formula; space group; functional; remark; result
C2CrTa; P-6m2; DFT (PBE); -; unit-cell volume (4 atoms) 46.76 Å³
trifluoroarsine (AsF3); P63/mmc; DFT (PBEsol); -; unit-cell volume (8 atoms) 83.37 Å³
GeO4PbZn; Pmc21; HSE06 hybrid DFT; -; "unit-cell volume 181.4 Å³; number of atoms in the cell 14"
aluminum orthoarsenate (AlAsO4); Fd-3m; HSE06 hybrid DFT; -; unit-cell volume (48 atoms) 499.7 Å³
F3O2Tl7; Cm; r²SCAN+rVV10; -; unit-cell volume (Z = 2) 543.1 Å³
Mg2Ta2Mo3Si2N10; P3m1; r2SCAN meta-GGA; -; "unit-cell volume 195.7 Å³; number of formula units Z 1"
BiTeI; P3m1; SCAN; -; unit-cell volume (Z = 1) 118.6 Å³
In2NiO4 spinel; -; DFT (PBEsol); -; "unit-cell volume 704.9 Å³; number of atoms in the cell 56"
GeLi2PbS3Se; Cm; HSE06 hybrid DFT; -; "unit-cell volume 348.0 Å³; number of atoms in the cell 16"
InLaZn; P63/mmc; r2SCAN meta-GGA; -; unit-cell volume (6 atoms) 156.6 Å³
PdAg2I6; P-31m; DFT (PBEsol); -; unit-cell volume (9 atoms) 271.9 Å³
rubidium hexafluoroarsenate(V) (RbAsF6); R-3; PBE+D3; doubtful: this method may have relaxed the cell to another structure than the given one; "unit-cell volume (hexagonal axes) 391.4 Å³; number of atoms in the cell 24"
HfZrFe4; P-3m1; r2SCAN meta-GGA; -; "unit-cell volume (12 atoms) 177.3 Å³; volume per atom 14.77 Å³"
GeLu2O6Ti; R3; DFT-LDA; -; "unit-cell volume (hexagonal axes, Z = 3) 368.7 Å³; volume per atom 12.29 Å³"
Sr7HgO8; Fm-3m; r2SCAN meta-GGA; -; "unit-cell volume (Z = 4) 1075 Å³; volume per atom 16.80 Å³"
HfInSe; P4/nmm; r2SCAN meta-GGA; -; unit-cell volume (6 atoms) 128.2 Å³
Al4As3Sb; P-4m2; r²SCAN+SOC; -; "unit-cell volume 195.4 Å³; number of formula units Z 1"
Br2PRbTi; P-6m2; PET-OMat-S (machine-learned potential); -; unit-cell volume (5 atoms) 151.9 Å³
Cu3N6TiZr2; C2/m; HSE06 hybrid DFT; -; "unit-cell volume 264.5 Å³; number of formula units Z 2"
ScSbTe3; Pnma; HSE06+D3; -; "unit-cell volume 600.8 Å³; number of atoms in the cell 20"
Ge2La6MnS14; P3; r2SCAN meta-GGA; -; "unit-cell volume 546.5 Å³; number of formula units Z 1"
NbReTa2; Fm-3m; r2SCAN meta-GGA; -; unit-cell volume (Z = 4) 270.1 Å³
W4As4I3Br; Pm; rev-vdW-DF2; -; "unit-cell volume 270.8 Å³; number of formula units Z 1"
CrNiP; P-62m; DFT (PBEsol); -; "unit-cell volume 98.02 Å³; number of atoms in the cell 9; volume per atom 10.89 Å³"